Simulation summary

DFT (r2SCAN) run on ScCu₅Ga₇ in Imm2, no. 44 finished: bulk modulus = 112 GPa
SevenNet-0 (machine-learned potential) run on V₄CrSi₃ in I4/mcm, no. 140 finished: bulk modulus = 185 GPa